Calculations on ordered BaAg<sub>2</sub>Ga<sub>1.5</sub>Al<sub>0.5</sub> (space group No. 115) with r²SCAN yield an electron occupation of the 5p subshell per barium atom of 6.0, an E<sub>F</sub>-referenced center of mass of the occupied Ba 5p partial DOS of -13.54 eV, an electron occupation of the 4d subshell per silver atom of 9.8, an E<sub>F</sub>-referenced center of mass of the occupied Ag 4d partial DOS of -5.15 eV, an electron occupation of the 4s subshell per gallium atom of 1.5 and an E<sub>F</sub>-referenced center of mass of the occupied Ga 4s partial DOS of -6.04 eV.

Calculations on RhPt<sub>2</sub>Cu (space group No. 47) with SevenNet-0 (machine-learned potential) yield a lowest zone-center optical phonon frequency (negative if imaginary) of 65.35 1/cm.

With WC, we obtain for WO<sub>3</sub> (space group No. 60) (+3.6% uniaxial strain along [001]) a computed VBM–CBM gap of 1.38 eV. Experiment gives unstrained WO3 (P21/c) a band gap of 2.7 eV.

With PBEsol, we obtain for ordered Zn<sub>0.5</sub>Cd<sub>0.5</sub>Sb<sub>2</sub> (space group No. 7) a formation energy per atom of 0.04 eV per atom.

Calculations on a pair made of an aluminum monovacancy and a substitutional magnesium impurity at the aluminum site in alpha-Al<sub>2</sub>O<sub>3</sub> (space group No. 167) with HSE06 (remark: Mg_Al–v_Al(-4) may not be converged; Mg_Al–v_Al can rearrange into a lower defect; shallow levels aren't counted) yield a lowest stable net charge of -4 e.

Calculations on Fm-3m ZrN(100) on I4/mcm CuAl2(110) with r²SCAN+rVV10 yield a separation work of 1.73 J/m2, a minimum atom–atom distance between film and substrate of 1.98 Å and a Φ(film) − Φ(substrate) of -2.21 eV.

Calculations on electrons in Na3Bi (space group Fm-3m) with r²SCAN+SOC (remark: The undoped crystal's own electrons and holes change the coefficient by 10 μV/K or more up to 10¹⁸ per cm³ at 300 K, up to 10¹⁸ at 600 K and up to 10¹⁹ at 900 K, and the second set's often at heavier doping and lower temperature too. Those values hang on the gap, and on giving electrons and holes the same relaxation time. r2SCAN can close a real gap. HSE06 gives these bands no gap) yield a thermoelectric power at 300 K and a carrier density of 1e+18 cm⁻³ of -78 uV/K and a thermoelectric power at 300 K and a carrier density of 1e+19 cm⁻³ of -46 uV/K.

With HSE06, we obtain for C<sub>9</sub>H<sub>11</sub>ClCuN<sub>6</sub> (space group No. 31) a largest magnitude of the magnetisation integrated over one Cu-centred atomic sphere of 0.73 μ_B.

Calculations on holes in NaClO3 (space group P213) with HSE06+SOC (remark: The holes are so heavy that they may hop rather than move in bands, which the calculation assumes) yield a peak τ-scaled power factor σS²/τ at 300 K of 14 ×10¹⁰ W/(m K² s), a peak τ-scaled power factor σS²/τ at 600 K of 12 ×10¹⁰ W/(m K² s) and a peak τ-scaled power factor σS²/τ at 900 K of 11 ×10¹⁰ W/(m K² s).

Calculations on Rb<sub>2</sub>Ca(CO<sub>3</sub>)<sub>2</sub> (space group No. 166) with r²SCAN yield an ab-plane hole mass of 2.0 m0 and a hole effective mass along the c axis of 34 m0.

Calculations on a monoclinic LuTaO<sub>4</sub>(010)/SiO<sub>2</sub>(110) [I-42d] junction with r²SCAN+rVV10 yield a minimum atom–atom distance between film and substrate of 1.68 Å and an interface dipole of -2.29 eV.

Calculations on AgBi<sub>5</sub>Nb<sub>4</sub>O<sub>18</sub> (space group No. 8) with r²SCAN yield a shortest Nb–O bond length of 1.85 Å, a shortest Bi–O bond length of 2.18 Å and a shortest Ag–O bond length of 2.45 Å.